DFT results

Within r2SCAN+rVV10, K₃In₂Bi₂ in Immm, #71 is found to have a visible light transmission (VLT) through a 10 nm film of 44 %, a width of the energy range where the principal components of Re ε differ in sign of 0.61 eV and an average interband contribution to Im(ε) in the 800–2500 nm range of 4.7.

CaZr₃N₄ in P6₃/mmc, #194 was studied in r2SCAN, where its visible light transmission (VLT) through a 10 nm film equals 84 %, its width of the energy range where the principal components of Re ε differ in sign equals 0.27 eV and its average interband contribution to Im(ε) in the 800–2500 nm range equals 15.

Within r2SCAN, LaY₂C₆ in C2/m, #12 is found to have a visible light transmission (VLT) through a 10 nm film of 83 %, a width of the energy range where the principal components of Re ε differ in sign of 0.00 eV and an average interband contribution to Im(ε) in the 800–2500 nm range of 4.5.

Within r2SCAN+rVV10, Cu₂InSnSe₄ in I4̄2m, #121 is found to have a visible light transmission (VLT) through a 10 nm film of 55 %, a width of the energy range where the principal components of Re ε differ in sign of 0.22 eV and an average interband contribution to Im(ε) in the 800–2500 nm range of 4.8.